Heusler YCu2In in Fm-3m | BLYP | unit cell volume (16 atoms): 306.9 Å³
PoS2 in Fm-3m | DFT (LDA) | unit cell volume: 289.5 Å³ | number of atoms in the cell: 12
GaAlNP in Pmm2 | SCAN | unit cell volume: 60.24 Å³ | number of atoms in the cell: 4
Ba<sub>9</sub>Ca<sub>3</sub>La<sub>4</sub>Sb<sub>12</sub> in R3 | r²SCAN+rVV10 | unit cell volume (hexagonal axes): 3096 Å³ | number of formula units Z: 3 | volume per atom: 36.86 Å³
RbLuS<sub>2</sub> in R-3m | DFT-PBEsol | unit cell volume (hexagonal axes, 12 atoms): 303.8 Å³
Mg<sub>3</sub>AgAl<sub>3</sub>Ge<sub>2</sub> in P-62m | DFT-r2SCAN | unit cell volume (9 atoms): 163.1 Å³
Hf<sub>2</sub>Co<sub>2</sub>Ga in Immm | DFT-r2SCAN | unit cell volume: 155.6 Å³ | number of formula units Z: 2
LaYGa<sub>2</sub>O<sub>6</sub> in R32 | DFT-HSE06 | unit cell volume (hexagonal axes): 340.9 Å³ | number of atoms in the cell: 30 | volume per atom: 11.36 Å³
ZrV<sub>2</sub>O<sub>6</sub>Br<sub>2</sub> in P-3 | DFT-r2SCAN | unit cell volume (11 atoms): 293.0 Å³
Ti3Fe8In in R3m | DFT-r2SCAN | unit cell volume (hexagonal axes): 488.9 Å³ | number of atoms in the cell: 36
AuReO<sub>4</sub> in I4<sub>1</sub>/a | DFT-PBE | unit cell volume (Z = 4): 374.8 Å³ | volume per atom: 15.62 Å³
LuNiZn4 in P-6m2 | DFT-PBEsol | unit cell volume (6 atoms): 90.35 Å³ | volume per atom: 15.06 Å³
SrNbO3 in P4/mbm | SevenNet-0 (machine-learned potential) | unit cell volume: 135.9 Å³ | number of atoms in the cell: 10
CoB<sub>2</sub>O<sub>3</sub>F<sub>2</sub> in Cmc2<sub>1</sub> | r²SCAN+rVV10 | unit cell volume: 306.2 Å³ | number of atoms in the cell: 32 | volume per atom: 9.570 Å³
K2HgTe2 in I4/mmm | DFT-PBEsol | unit cell volume: 447.7 Å³ | number of formula units Z: 2 | volume per atom: 44.77 Å³
YCu<sub>2</sub>Er in Fm-3m | PET-OMat-S (machine-learned potential) | unit cell volume: 328.2 Å³ | number of atoms in the cell: 16
Ag<sub>3</sub>Ga in P-6m2 | DFT-r2SCAN | unit cell volume: 68.13 Å³ | number of atoms in the cell: 4
CdZn<sub>5</sub>Te<sub>6</sub> in P3m1 | PW91 | unit cell volume (12 atoms): 373.8 Å³
AgCrRh<sub>2</sub> in P4/mmm | DFT-r2SCAN (remark: doubtful: a missing or small moment may come from starting with too little spin, or none) | unit cell volume (4 atoms): 56.15 Å³
Hf6Ni14Si9 in Fm-3m | DFT-r2SCAN | unit cell volume (116 atoms): 1479 Å³
Tl<sub>2</sub>YP<sub>2</sub>S<sub>7</sub> in C2/c | r²SCAN+rVV10 | unit cell volume (96 atoms): 2379 Å³
SrPdAlGe2 in I-4m2 | DFT-r2SCAN | unit cell volume (Z = 2): 198.9 Å³ | volume per atom: 19.89 Å³
WNiP in P-62m | DFT-r2SCAN | unit cell volume (9 atoms): 109.4 Å³ | volume per atom: 12.16 Å³
Tl<sub>5</sub>AuO<sub>2</sub>Se in P4/mmm | MACE-MPA-0 (machine-learned potential) | unit cell volume: 271.5 Å³ | number of formula units Z: 1